Simulation summary

| crystal | symmetry | case | theory | remark | result |
|---|---|---|---|---|---|
| LiCuO2 | No. 12 | - | Boltzmann equation in r2SCAN+U | - | proportion of κ_lat due to intermode phonon tunnelling at room temperature (Boltzmann transport, r²SCAN+U) 2.04 %; lattice thermal conductivity anisotropy κ_max/κ_min at room temperature (r2SCAN+U) 5.8; lattice thermal conductivity along the least conductive direction at room temperature (r2SCAN+U) 5.69 W m⁻¹ K⁻¹; mean fractional phonon linewidth ⟨Γ/ω⟩ at room temperature from r²SCAN+U 3.6 %; average lattice thermal conductivity at room temperature from the Boltzmann transport equation with r2SCAN+U 15.50 W m⁻¹ K⁻¹ |
| Ca4IrPt | No. 15 | - | DFT-r2SCAN | - | volume-normalized absorption cross section of a small nanosphere in water (400–700 nm) 27 μm²/μm³; volume-normalized absorption cross section of a small nanosphere in water (700–1350 nm) 7.4 μm²/μm³ |
| Ca3Zr2SnN6 | C2/m | - | DFT-r2SCAN | - | V_zz at the Zr nucleus 2.31 ×10²¹ V/m²; electric field gradient asymmetry η at the zirconium nucleus 0.07; abs(C_Q) for Zr 9.83 MHz; highest nuclear quadrupole resonance frequency of zirconium 2.95 MHz; V_zz at the Sn nucleus -0.72 ×10²¹ V/m²; electric field gradient asymmetry η at the tin nucleus 0.31 |
| Cs5AsP4S12 | No. 84 | - | r2SCAN+rVV10 | - | m_h (∥ ab) 1.8 mₑ; m_h* along c 5.6 mₑ |
| alpha-quartz SiO2 | No. 154 | Ga–Cu complex (Ga_{Si}–Cu_{i}) | DFT-HSE06 | - | donor level (0/+) above E_v 2.72 eV; donor level (0/+) below E_c 5.06 eV |
| SrCaRhZn | No. 160 | - | r2SCAN+rVV10 | - | ħω_p 4.22 eV; root-mean-square Fermi velocity 5.26 ×10⁵ m/s; product of resistivity and mean free path 15.8 ×10⁻¹⁶ Ω m²; ω_p,min 3.98 eV; largest principal plasma frequency 4.33 eV; product of resistivity and electron mean free path along the most favourable axis 15.0 ×10⁻¹⁶ Ω m² |
| CuZn (110) contact to single-layer Bi2Te3 | - | - | r2SCAN+rVV10 | - | unrelaxed W_sep 0.785 J m-2; interlayer distance 2.495 angstrom; contact work function 4.830 eV; vacuum level (VL) shift due to the added sheet -0.482 eV |
| Ga0.5In0.5Se | No. 160 | random substitutional alloy | r2SCAN+rVV10 | - | average volume per atom 27.0 Å³ per atom |
| LaYGe3 | No. 63 | - | DFT-r2SCAN | - | mean Bader charge on lanthanum atoms 1.44 e; mean Bader charge on yttrium atoms 1.58 e; mean Bader charge on germanium atoms -1.01 e |
| Mg3Ni20B6 | Fm-3m | - | DFT-r2SCAN | - | CIELAB lightness L* 80; a* value 0.00; CIELAB b* (+ yellow, − blue) 11; C* 11 |
| Sr2MgGe2O7 melilite | - | hole-type charge carriers | r2SCAN+SOC | The holes are so heavy that they may hop rather than move in bands, which the calculation assumes | S at carrier concentration 1e+18 cm⁻³ and T = 900 K 898 uV/K; S at carrier concentration 1e+19 cm⁻³ and T = 900 K 700 uV/K; S at carrier concentration 1e+20 cm⁻³ and T = 900 K 502 uV/K; S at carrier concentration 1e+21 cm⁻³ and T = 900 K 302 uV/K |
| Co21Ge2B6 | No. 225 | Co–Ge antisite pair, charge: 0 | DFT-r2SCAN | - | E_f (close antisite pair) 0.53 eV |
| NaTaTeO6 | No. 163 | - | DFT-r2SCAN | - | calculated minimum direct band gap with spin-orbit coupling 3.22 eV |
| Co2PdPtSi2 | No. 99 | - | r2SCAN+SOC | - | cobalt orbital moment m_orb for S ∥ c 0.012 μB; palladium orbital moment m_orb for S ∥ c -0.001 μB; orbital contribution to the Co magnetic moment with spins oriented along the a axis 0.024 μB; orbital contribution to the Pd magnetic moment with spins oriented along the a axis 0.002 μB |
| tetragonal Ba2YTaO6 | - | Mg dopant on an Y site (Mg_{Y}), under the most favorable growth conditions for the defect | r2SCAN with HSE06 band edges | - | E_form at the VBM (q = -1) 2.06 eV |
| SrZnSi2 | No. 63 | - | DFT-r2SCAN | - | volume-normalized absorption cross section of a small nanosphere in water (400–700 nm) 17 μm²/μm³; volume-normalized absorption cross section of a small nanosphere in water (700–1350 nm) 4.9 μm²/μm³ |
| (0001)-oriented Ca3Ni7B2 surface | No. 166 | top layer a half layer of Ni, then Ca | DFT-r2SCAN | - | workfunction 2.60 eV |
| ZrMnZn2Cu2 | No. 44 | - | DFT-PBEsol | - | net magnetization 0.48 Bohr magnetons per atom |
| Pb8Ti8O23 | No. 6 | - | r2SCAN+U | - | ⟨V_Bader⟩(Pb) 20.1 Å3; ⟨V_Bader⟩(Ti) 8.0 Å3; ⟨V_Bader⟩(O) 12.8 Å3 |
| MoSeTe/W0.5Mo0.5Te2 vdW heterojunction | - | - | r2SCAN+rVV10 with HSE06 band edges | - | CBO (MoSeTe − W0.5Mo0.5Te2) 0.205 eV |
| PbSe2 | I4/mcm | - | GW (G0W0@HSE06) | - | calculated band gap E_g 0.34 eV |
| Al2B24C | No. 34 | - | DFT-r2SCAN | - | Al 3p projected DOS at the Fermi level (states/eV per Al atom) 0.19; B 2p projected DOS at the Fermi level (states/eV per B atom) 0.13; C 2p projected DOS at the Fermi level (states/eV per C atom) 0.027 |
| GaSCl | No. 198 | temperature: 300 | DFT-r2SCAN | - | phonon thermal conductivity along the c axis at room temperature from r2SCAN Boltzmann transport calculations 0.43 W m⁻¹ K⁻¹ |
| La3Au8Ga3 | C2/m | - | DFT-r2SCAN | metallic, and in good metals electrons carry most of the heat | bulk/shear modulus ratio 3.23; v_l 3.33 km s⁻¹; sound velocity v_T (shear mode) 1.56 km s⁻¹; average sound velocity 1.76 km s⁻¹; θ_D 189 K; κ_min 0.47 W m⁻¹ K⁻¹ |
| CuBe2BS4 | No. 62 | - | r2SCAN+rVV10 | - | average volume per atom 14.6 Å³ per atom |
| Y3Ru2Ge | No. 123 | - | DFT-r2SCAN | - | average volume per atom 20.5 Å³ per atom |
| Fm-3m Ni (100)/Fm-3m CaO (100) interface | - | - | r2SCAN+rVV10 | - | minimum interfacial distance 2.14 angstrom; dipole-induced potential shift at the interface 3.12 eV |
| triclinic K2Mo4O13 | - | - | DFT-r2SCAN | - | effective hole mass 15° away from the [111] direction 22 mₑ; effective mass of holes at 6° to the b-axis 30 mₑ; effective hole mass 16° away from the [10−1] direction 48 mₑ |
| RuAgAs | No. 129 | - | DFT-r2SCAN | - | mean imaginary dielectric constant ε₂ due to interband transitions at wavelengths of 800 to 2500 nm 12 |
| Ti2FeSi2 | No. 12 | wavelength: 633, thickness: 10 | r2SCAN, for the best-conducting or the mean polarisation | above a zero of ε1 at 0.35 eV that is too damped to count | lowest plasmon energy for the most conductive or the average polarisation 19.21 eV |
| Ba3H5I | No. 63 | - | DFT-r2SCAN | - | calculated band gap E_g 2.99 eV |
| P63/mmc Zr(0001) on Cmcm TaB(111) | - | - | r2SCAN+rVV10 | - | work per unit area to separate the interface into two free surfaces 4.66 J m-2; minimum interfacial distance 2.38 angstrom; work function difference (Zr minus TaB) 0.0243 eV |